Calculated properties

Task: estimate the MS-B86bl result for Zr4Ga3Al (Pmm2).
Answer: volume of the unit cell 155.9 Å³, number of formula units Z 1 and volume per atom 19.48 Å³

Task: estimate the SevenNet-l3i5 (machine-learned potential) result for CuSeO4 (Cmcm).
Answer: volume of the unit cell 304.2 Å³ and number of formula units Z 4

Task: estimate the PET-OMat-S (machine-learned potential) result for CeCo2Ga2 (I4/mmm).
Answer: volume of the unit cell 167.0 Å³ and number of formula units Z 2

Q: What does r2SCAN give for RbICl (Cmcm)?
A: The volume of the unit cell (Z = 8) is 1080 Å³ and the volume per atom is 45.00 Å³.

Task: estimate the optB88-vdW result for Pd5Sn (R32).
Answer: volume of the unit cell (hexagonal axes, Z = 3) 288.4 Å³ and volume per atom 16.02 Å³

Task: estimate the vdW-DF3-opt1 result for Hf2Ru (I4/mmm).
Answer: volume of the unit cell (Z = 2) 107.8 Å³

Q: What does r2SCAN give for Rb2HfO3 (Cmcm)?
A: The volume of the unit cell is 463.4 Å³, the number of formula units Z is 4 and the volume per atom is 19.31 Å³.

Q: What does r2SCAN give for Ta3V3Si2 (R32)?
A: The volume of the unit cell (hexagonal axes, Z = 3) is 354.0 Å³.

Task: estimate the r2SCAN result for RuCuZn2 (Fm-3m).
Answer: volume of the unit cell 205.9 Å³ and number of formula units Z 4

Task: estimate the r2SCAN+rVV10 result for W2Te3 (P-1).
Answer: volume of the unit cell 798.9 Å³ and number of atoms in the cell 30

Task: estimate the r2SCAN+rVV10 result for Y3As2Se (Immm).
Answer: volume of the unit cell 289.9 Å³ and number of atoms in the cell 12

Q: What does PBE give for CoPt2Fe (P4/mmm)?
A: The volume of the unit cell is 55.11 Å³ and the number of formula units Z is 1.

Q: What does r2SCAN give for Sc4GaPS2 (P2/m)?
A: The volume of the unit cell (Z = 1) is 150.7 Å³.

Q: What does PET-OMAD-S+D3(BJ) (machine-learned potential) give for NaMgP (P63mc)?
A: The volume of the unit cell (6 atoms) is 139.1 Å³.

Q: What does r2SCAN give for Sc2CuB6 (Pbam)?
A: The volume of the unit cell is 338.4 Å³ and the number of formula units Z is 4.

Q: What does vdW-DF3-opt2 give for Al2PAs (P4/mmm)?
A: The volume of the unit cell is 69.42 Å³ and the number of formula units Z is 1.

Task: estimate the LDA result for alpha-cristobalite SiO2.
Answer: volume of the unit cell (Z = 4) 164.9 Å³ and volume per atom 13.74 Å³

Q: What does r2SCAN+rVV10 give for Li3OCl (Pm-3m)?
A: The volume of the unit cell is 56.40 Å³, the number of atoms in the cell is 5 and the volume per atom is 11.28 Å³.

Q: What does PET-OMat-S (machine-learned potential) give for Ti2MoCN2 (I4mm)?
A: The volume of the unit cell is 120.0 Å³, the number of atoms in the cell is 12 and the volume per atom is 9.997 Å³.

Q: What does LDA give for CaCd (Pnma)?
A: The volume of the unit cell is 219.7 Å³ and the number of atoms in the cell is 8.

Q: What does MACE-MPA-0 (machine-learned potential) give for RbAuSe (Cmcm)?
A: The volume of the unit cell is 418.5 Å³ and the number of atoms in the cell is 12.

Q: What does HSE06 give for Zr3Zn (Pmmm)?
A: The volume of the unit cell (4 atoms) is 83.02 Å³ and the volume per atom is 20.75 Å³.

Q: What does r2SCAN give for LaCoAl4 (Cmcm)?
A: The volume of the unit cell (24 atoms) is 440.4 Å³ and the volume per atom is 18.35 Å³.

Task: estimate the LDA result for Ni6In2N (Fm-3m).
Answer: volume of the unit cell 407.6 Å³ and number of atoms in the cell 36